1. SrSi(BO3)2 (R-3): r²SCAN elastic constant (C15) -29.4 GPa
2. beta-Li3BN2, Be incorporated on the B sublattice: r2SCAN with HSE06 band edges zero phonon line (electron capture at charge 0) 3.53 eV, relaxation energy (electron capture at charge 0) 0.63 eV, mean phonon energy (electron capture at charge 0) 80 meV, lower bound on the Huang Rhys factor (electron capture at charge 0) 7.9, classical barrier to nonradiative capture (electron capture at charge 0) 3.31 eV, emission peak if radiative (electron capture at charge 0) 2.89 eV
3. Ba3Sc4O9 (R-3m): PBE0 energy of formation -3.38 eV per atom
4. La2Tc2Br (P63/mmc): r2SCAN+rVV10 states at the Fermi level 0.45 per eV per atom
5. C4H7ClN2Na2O4S (Imma): r2SCAN+rVV10 shifted to the HSE06 gap refractive index at 589 nm (along a) 1.54, refractive index at 589 nm (along b) 1.86, refractive index at 589 nm (along c) 1.94
6. Tl2Zr(AsO4)2 (P-3): r²SCAN energy above hull 18 meV/atom, cohesive energy 4.79 eV/atom, density 5.51 g/cm³, formation energy with spin-orbit coupling -1.812 eV/atom
7. Nb2PtSe2S4 (C2/m): r2SCAN+rVV10 reflectance (450 nm) 34 %, reflectance (550 nm) 33 %, reflectance (633 nm) 33 %, reflectance (650 nm) 33 %
8. fluorite NpO2: r²SCAN (remark: without LO-TO splitting) top optical phonon 441 cm⁻¹
9. CdGe2 (R-3m): PBEsol elastic Debye temperature 197.5 K
10. Bi12NbO20 (I23): r²SCAN bulk modulus 54 GPa
11. HfGeO4 (I41/amd): r²SCAN calculated band gap 4.96 eV
12. Fm-3m Pb(110) on Ia-3 Y2O3(110): r2SCAN+rVV10 with HSE06 band edges (remark: this method failed a lab check: a barrier's change between two metals on one substrate) electron barrier 1.85 eV, hole barrier 3.83 eV
13. HfMn8Al3 (P3m1): r²SCAN calculated band gap 0.00 eV
14. Ti4TaAl5 (P4/mmm), biaxial ε_∥ = -0.8%, (001) plane: r2SCAN+rVV10 calculated band gap 0.00 eV
15. baddeleyite-type TiO2 (P21/c), (100) surface, ending in O over Ti: r²SCAN outer atoms move out from slab middle (O) -0.05 Å
16. RuAgBi2O6 (R3): r²SCAN (remark: doubtful) energy of formation -1.02 eV per atom